When aluminum tantalate (#13) is calculated with DFT-HSE06, the calculated direct gap E_g,dir is 5.458 eV. When TiSiC2 (#160) (+1.5% biaxial strain in the (0001) plane) is calculated with DFT-PBEsol, the ε_⊥ (normal to the (0001) plane) is -0.816 %. When Ba5Bi2O6I4 (#12) is calculated with r²SCAN+rVV10, the enthalpy of formation is -2.21 eV per atom. When Dy3Hg3Sn2 (Cmcm) is calculated with DFT-r2SCAN, the mass density is 11.11 g/cm^3, the energy above the convex hull of competing phases is 2 meV atom⁻¹ and the total density of states (TDOS) at E_F is 0.52 per eV per atom. We ran DFT-r2SCAN on CaBeO2 (#122) and found that its magnetization M is 0.00 μB/atom. We ran PET-OMat-S (machine-learned potential) on Ti3Mo3Al2 (#155) and found that its volume is 15.8 Å³/atom. We ran PBEsol+DMFT at 600 K with a fixed double counting, paramagnetic on beta-TiFeH (#51) (double counting: fixed, kelvin: 600) and found that its PM-state E_gap (DMFT) is 0.0 eV, its DFT+DMFT mass enhancement factor is 1.8, its DMFT-calculated electronic heat capacity coefficient per f.u. is 9.6 mJ/(mol K²), its largest long-lived local moment of the paramagnet along a single axis from dynamical mean-field theory is 0.6 μB and its highest DMFT-calculated instantaneous local moment along the quantization axis is 1.78 μB. We ran PBEsol+DMFT at 600 K on CoSi2O5 (#66) (double counting: following, kelvin: 600) and found that its proportion of states on the magnetic ions at the poorer edge of the DMFT band gap, defined as 0 if the gap is absent or set by a broad band is 88 % and its average long-lived magnetic moment of the Co atoms from DMFT is 2.9 μB. When cubic perovskite strontium molybdate(IV) is calculated with DFT-r2SCAN, the smallest principal plasma frequency ħω_p is 1.95 eV, the total solar absorptance of a smooth, flat surface is 46 %, the plasmonic quality factor −ε_1/ε_2 at 633 nm is 1.20, the R at 633 nm is 66 %, the luminous transmittance in daylight (10 nm film) is 73 % and the variation of reflectance R with polarisation at 633 nm is 7 points. We ran rev-vdW-DF2 on a nanosheet of NbSnSe2Te2 (#10) (2 layers) and found that its energy of cleavage is 0.34 J m⁻². We ran PBEsol on HSE06 bands + SOC on cubic zinc telluride (-3.6% biaxial strain in the (001) plane) and found that its spherically averaged electron mobility μ_n (300 K) is 1522 cm² V⁻¹ s⁻¹, its average electron mobility μ_e parallel to the strain plane at 300 K is 1526 cm² V⁻¹ s⁻¹, its μ_e at 300 K (⊥ strained plane) is 1513 cm² V⁻¹ s⁻¹, its hole mobility at 300 K averaged over x, y and z is 402.8 cm² V⁻¹ s⁻¹, its average hole drift mobility in the plane of strain at 300 K is 464.6 cm² V⁻¹ s⁻¹ and its hole drift mobility perpendicular to the plane of strain (T = 300 K) is 279.2 cm² V⁻¹ s⁻¹. In the lab, ZnTe (F-43m) shows a hole mobility of 0.01 m²/(V s) (300 K, p-type). In the lab, unstrained ZnTe (zincblende, F-43m) shows an electron mobility of 330 cm²/(V s). When W2O5F (#123) is calculated with DFT-PBE, the enthalpy of formation is -2.26 eV per atom. When TaVC2 (#187) (on the lattice of TaNbC2) is calculated with DFT-PBEsol, the (ρλ)_avg over directions is 9.261 10⁻¹⁶ Ω m², the ρ_0λ within the basal plane is 7.797 10⁻¹⁶ Ω m² and the ρλ along the c-axis is 14.83 10⁻¹⁶ Ω m². When hafnium oxide (#154) is calculated with PET-OMat-S (machine-learned potential) (remark: without LO-TO splitting), the top zone-centre optical mode is 939 1/cm. Experimentally, HfO2 (monoclinic, P21/c) has a highest zone-centre phonon of 774 cm⁻¹ (highest Raman-active mode, Raman spectroscopy). We ran DFT-PBEsol on fcc palladium(0 0 1) surface (17.7 Å film) and found that its workfunction is 5.20 eV. In experiments on Pd (Fm-3m), the work function is 4.98 eV (mean value over faces). When TiNb2Ru3 (#123) is calculated with MACE-MPA-0 (machine-learned potential), the second-order elastic constant C44 is 48.43 GPa, the Poisson's ratio (Voigt–Reuss–Hill average) is 0.361, the isotropic aggregate V_P is 5.596 km/s, the isotropic aggregate V_S is 2.606 km/s and the Debye temperature Θ_D from the average sound velocity is 350.3 K. When Na5BaHg2 (P4/mmm) is calculated with r²SCAN+rVV10, the charge-current spin polarization P_j (majority spin positive) is 0.0 %. We ran PBEsol+D3 on MgCd4Se5(11-20) surface (#160) (4.4 Å film) and found that its surface ionization energy is 5.89 eV. We ran r²SCAN+rVV10 on sodium tetrafluoroantimonate (#14) and found that its mass density is 4.17 g/cm^3, its energy above the convex hull of competing phases is 0 meV atom⁻¹ and its cohesive energy is 3.96 eV per atom. Experiment gives it a density of 3.83 g/cm³. We ran DFT-PBEsol on B2 SbIn and found that its near-Fermi-level density of states (DOS, window half-width ≈ 0.2 eV) is 0.584 states/eV per atom, its ⟨v_F⟩ is 11.25 10⁵ m/s, its polarization-averaged intraband plasma energy is 9.822 eV and its (ρλ)_avg over directions is 6.780 10⁻¹⁶ Ω m². When Hg2BrCl (Pnma) is calculated with DFT-r2SCAN, the mass density is 7.14 g/cm^3, the energy above the convex hull of competing phases is 2 meV atom⁻¹ and the cohesive energy is 1.50 eV per atom. When a sheet of MoSeTe (P-3m1) (4 layers) is calculated with PBE+D3(BJ), the energy of cleavage is 0.65 J m⁻². We ran r²SCAN+U+rVV10 on MnCO3·2H2O (#15) and found that its enthalpy of formation is -1.41 eV per atom. When CaCo2 (#194) is calculated with DFT-r2SCAN, the mass density is 5.54 g/cm^3, the energy above the convex hull of competing phases is 188 meV atom⁻¹, the cohesive energy is 3.66 eV per atom and the total density of states (TDOS) at E_F is 0.73 per eV per atom.